Calculated properties

Task: estimate the r2SCAN, against HSE06's band edges result for a Co_i center in aluminum fluoride (space group No. 63).
Answer: position of the defect's donor level below E_CBM 3.06 eV, acceptor charge transition level referenced to the VBM 9.62 eV and deepest defect energy level (above the VBM or below the CBM, whichever is closer) 4.02 eV

Task: estimate the r2SCAN+rVV10, against HSE06's band edges result for a Na_Cd center in CdCsInS3 (space group No. 15).
Answer: position of the defect's donor level below E_CBM 2.13 eV, dopant acceptor ionisation energy from the valence-band edge 0.87 eV and deepest defect energy level (above the VBM or below the CBM, whichever is closer) 0.87 eV